DFT results

r2SCAN+rVV10 gives chromium(VI) oxide (CrO$_3$) (P$\bar{1}$, triclinic) a volumetric mass density of 3.29 g/cm³, an energy relative to competing phases of 166 meV atom⁻¹ and an E$_{coh}$ per atom of 4.61 eV per atom. Experimentally, CrO3 (orthorhombic, Ama2) has a density of 2.81 g/cm³. Experimentally, CrO3 (rhombic, Ama2) has a cohesive energy of 4.4911 eV per atom (0 K).